Calculated properties

According to r²SCAN, tetragonal cobalt distannide (I4/mcm) has a cell volume of 216.1 Å³ and a number of formula units Z of 4.

At the HSE level, Ruddlesden-Popper Sr3Fe2O6 (I4/mmm) (remark: not the ground state) shows a cell volume (Z = 2) of 305.8 Å³.

At the r2SCAN+rVV10 level, monoclinic WMoS3Te (P2_1/m) shows a cell volume (12 atoms) of 242.2 Å³.

At the r2SCAN+rVV10 level, trigonal NbMo3Se2Te6 (P3m1) shows a cell volume (12 atoms) of 297.6 Å³ and a volume per atom of 24.80 Å³.

At the r2SCAN+U level, Ni(IO3)2 (Pa-3) shows a cell volume of 564.8 Å³ and a number of atoms in the cell of 36.

According to r²SCAN, rock-salt hafnium mononitride has a cell volume of 91.84 Å³ and a number of atoms in the cell of 8.

At the GFN1-xTB (tight binding) level, ZB gallium(III) arsenide shows a cell volume of 192.7 Å³ and a number of formula units Z of 4.

According to PET-OMat-S (machine-learned potential), Y2IrNi (Amm2) has a cell volume of 168.0 Å³, a number of atoms in the cell of 8 and a volume per atom of 21.00 Å³.